First-principles data

According to PBEsol+DMFT, a (0001) surface slab of iron (Fe) (thickness ≈ 8 Å, Ag substituted for the outermost Fe) has an electronic specific heat coefficient of 6.352 mJ/(mol K²).
According to r2SCAN+rVV10, Ba2Ag3Sb5 [C2/c] has an energy above hull (E_hull) of 96 meV atom⁻¹, a cohesive energy of 3.27 eV/atom, a density of states at the Fermi level of 0.37 per eV per atom, an unenhanced Sommerfeld coefficient γ of 8.7 mJ/(mol K²), a density ρ of 6.98 g/cm³ and a ΔH_f (incl. SOC) of -0.482 eV/atom.